crystal; symmetry; case; functional; result
Sr₂Bi₂O₇; Imma, No. 74; at T = 300 K; r2SCAN; "lattice thermal conductivity (a) 2.2 W/(m K); lattice thermal conductivity (b) 2.4 W/(m K); lattice thermal conductivity (c) 1.5 W/(m K)"
Ca₂PtO₄; Pbam, No. 55; at T = 300 K; r2SCAN; "lattice thermal conductivity (a) 8.4 W/(m K); lattice thermal conductivity (b) 11 W/(m K); lattice thermal conductivity (c) 30 W/(m K)"
La₂GeI₂; R3̄m, No. 166; at T = 300 K; r2SCAN+rVV10; "lattice thermal conductivity (a) 4.6 W/(m K); lattice thermal conductivity (b) 4.6 W/(m K); lattice thermal conductivity (c) 0.81 W/(m K)"
MnNb2S6; C2/m; at 300 K; r2SCAN+rVV10; "lattice thermal conductivity (a) 3.0 W/(m K); lattice thermal conductivity (b) 29 W/(m K); lattice thermal conductivity (c) 13 W/(m K)"
Mo2SeS3; P3m1; at 600 K; r2SCAN+rVV10; "lattice thermal conductivity 27 W/(m K); isotopically pure lattice thermal conductivity 29 W/(m K); lattice thermal conductivity in 100 nm grains 15 W/(m K); lattice thermal diffusivity 13 mm²/s; isochoric heat capacity 2.13 MJ/(m³ K); heat capacity weighted anharmonic linewidth percent of frequency 0.51"
molysite (FeCl3); R-3; at 300 K; r2SCAN+U+rVV10; "lattice thermal conductivity 3.4 W/(m K); isotopically pure lattice thermal conductivity 3.4 W/(m K); lattice thermal conductivity in 100 nm grains 2.5 W/(m K); lattice thermal diffusivity 2.0 mm²/s; isochoric heat capacity 1.66 MJ/(m³ K); heat capacity weighted anharmonic linewidth percent of frequency 2.9"
Ce₃AgGeS₇; P6₃, No. 173; at T = 600 K; r2SCAN; "lattice thermal conductivity 0.99 W/(m K); isotopically pure lattice thermal conductivity 1.0 W/(m K); lattice thermal conductivity in 100 nm grains 0.86 W/(m K); lattice thermal diffusivity 0.56 mm²/s; isochoric heat capacity 1.78 MJ/(m³ K); heat capacity weighted anharmonic linewidth percent of frequency 4.8"
Cd4Be3Si3O12S; P-43n; at 600 K; r2SCAN; "lattice thermal conductivity 3.5 W/(m K); isotopically pure lattice thermal conductivity 3.5 W/(m K); lattice thermal conductivity in 100 nm grains 2.3 W/(m K); lattice thermal diffusivity 1.3 mm²/s; isochoric heat capacity 2.75 MJ/(m³ K); heat capacity weighted anharmonic linewidth percent of frequency 2.9"
Cs₃Fe₂Br₉; P6₃/mmc, No. 194; at T = 300 K; r2SCAN+U+rVV10; "lattice thermal conductivity (a) 0.46 W/(m K); lattice thermal conductivity (b) 0.46 W/(m K); lattice thermal conductivity (c) 0.43 W/(m K)"
Sr3SmRhO6; R-3c; at 600 K; r2SCAN; "lattice thermal conductivity (a) 2.1 W/(m K); lattice thermal conductivity (b) 2.1 W/(m K); lattice thermal conductivity (c) 3.5 W/(m K)"
Ge₂S₅; P1̄, No. 2; at T = 300 K; r2SCAN+rVV10; "lattice thermal conductivity (a) 1.3 W/(m K); lattice thermal conductivity (b) 0.73 W/(m K); lattice thermal conductivity (c) 0.79 W/(m K)"
SrCaCoF₇; Pnma, No. 62; at T = 300 K; r2SCAN+U; "lattice thermal conductivity 1.2 W/(m K); isotopically pure lattice thermal conductivity 1.2 W/(m K); lattice thermal conductivity in 100 nm grains 1.1 W/(m K); lattice thermal diffusivity 0.46 mm²/s; isochoric heat capacity 2.51 MJ/(m³ K); heat capacity weighted anharmonic linewidth percent of frequency 7.3"